r2SCAN meta-GGA predicts that FeCo₂Ni₉ in P4/mmm (8 GPa) has a volume of 10.3 Å^3/atom. WC predicts that Sr2ScWS3O3 in Cm has a volume of 17.6 Å^3/atom. r2SCAN+rVV10 gives P63/mmc Ru(10-10) on Fd-3m C(111), fit 3 a minimum interfacial distance of 2.03 Å. r2SCAN-L gives dizirconium carbide in P3̄m1 (lattice parameters set to Ta₂C values) a D(E) averaged from about 0.2 eV below to about 0.2 eV above EF of 0.694 states/eV per atom and a mean magnitude of the group velocity on the Fermi surface of 3.259 10⁵ m/s. r2SCAN meta-GGA predicts that Li₂Hg in P6/mmm has a net magnetic moment μ of 0.00 Bohr magnetons per atom. HSE06 hybrid DFT predicts that a neutral Cl interstitial in RbCrCl3 in P-1 (30-atom cell, from the pure elements) (remark: not the ground state) has a formation energy of -0.60 eV. r2SCAN meta-GGA predicts that Ca₂PdAuN in P4/mmm has a formation energy of -0.74 eV atom⁻¹. vdW-DF3-opt1 predicts that SrPtTeO₆ in P312 has a hole conductivity effective mass (directional harmonic mean) of 2.428 mₑ. r2SCAN meta-GGA gives strontium yttrium oxide in Fd3̄m a bulk modulus B of 116 GPa. r2SCAN+U shifted to the HSE06 gap predicts that Sr₂CoMoO₆ in P1̄ has a static refractive index n(0) of 2.32, an electronic dielectric constant of 5.38, a refractive index at 589 nm of 2.49, a long-wavelength refractive-index anisotropy of 0.010, a birefringence (λ = 589 nm) of 0.017 and an E_onset (direct absorption, α = 1/μm) of 2.80 eV. r2SCAN meta-GGA predicts that LiGdP4O12 in C2/c has a C46 of -0.1 GPa. r2SCAN with spin–orbit coupling gives zincochromite (zinc chromite) an orbital moment of Cr for a-axis magnetisation of -0.024 Bohr magnetons and a Cr orbital magnetic moment (spin quantization axis along b) of -0.024 Bohr magnetons. r2SCAN+rVV10 gives LiMg₃PtAg₃ in R3̄m a shear elastic modulus of 25 GPa and a Young's modulus of 68 GPa. DFT (PBEsol) gives mercury(II) metavanadate in C2/m a formation energy of -1.93 eV atom⁻¹. PBE0 gives an Y substitutional on Zr in zircon-type ZrSiO₄ a (+/0) defect level above the top of the valence band of 0.41 eV and a (0/−) defect level above the top of the valence band of 0.66 eV. r2SCAN meta-GGA predicts that a (001) film of MgPd2As (about 8 Å thick (on the ordered crystal's own axes)) has a theoretical band gap Eg of 0.00 eV.